First-principles data

1. MnTeSe4 (space group P2/m): r2SCAN+rVV10 magnetic moment per formula unit 3.02 μB
2. Bi3Sb (space group R3m): vdW-DF-cx magnetic moment per formula unit 0.00 μB
3. CdMg3Te4 (space group P-43m): HSEsol magnetic moment per formula unit 0.00 μB
4. TlPdBr3 (space group Pbam): r2SCAN+rVV10 magnetic moment per formula unit 0.00 μB
5. VFe8Pd3 (space group Pmmm): GGA-PBEsol (remark: doubtful; another spin order may be lower) magnetic moment per formula unit 18.93 μB
6. GaPt4Fe3 (space group Pmmm): HSE magnetic moment per formula unit 11.09 μB
7. RbTlCrF6 (space group Imma): PBE+U (remark: another spin order may be lower) magnetic moment per formula unit 2.77 μB
8. Ni2Pd7Sb (space group P4/nmm): r²SCAN (remark: the magnetic order is undecided) magnetic moment per formula unit 2.59 μB
9. In5Ag2Sr (space group Immm): r²SCAN magnetic moment per formula unit 0.00 μB
10. H2CoO2 (space group P-3m1): r²SCAN (remark: other calculations of this phase find no net moment) magnetic moment per formula unit 3.0 μB
11. MoBaF6 (space group R-3): DFT-LDA magnetic moment per formula unit 2.0 μB
12. VTi3Sr4N8 (space group P4mm): revTPSS magnetic moment per formula unit 0.00 μB
13. CuK2TeCl2 (space group P4/nmm): rev-vdW-DF2 magnetic moment per formula unit 0.00 μB
14. Fe3TiZr2Si3 (space group Ima2): r²SCAN magnetic moment per formula unit 0.00 μB
15. Al7Zn5 (space group P-3m1): r²SCAN magnetic moment per formula unit 0.00 μB
16. Cu3La4Sb8 (space group I-42m): r²SCAN magnetic moment per formula unit 0.00 μB
17. Fe3Ge (space group Immm): r²SCAN magnetic moment per formula unit 7.81 μB
18. ZnNb (space group P4/mmm): r²SCAN magnetic moment per formula unit 0.00 μB
19. MoMn2N (space group R-3m): GGA-PBEsol (remark: not the ground state) magnetic moment per formula unit 2.85 μB
20. Fe4CaBaO8 (space group P-31m): r²SCAN magnetic moment per formula unit 0.00 μB
21. Al6C3N2 (space group R-3m): HSE magnetic moment per formula unit 0.00 μB
22. PuInKCl5 (space group P-1): r2SCAN+rVV10 magnetic moment per formula unit 5.00 μB
23. MoTiZr (space group P4/nmm): r²SCAN (remark: the magnetic order is undecided) magnetic moment per formula unit 0.82 μB
24. CuHfSi (space group Pnma): r²SCAN magnetic moment per formula unit 0.00 μB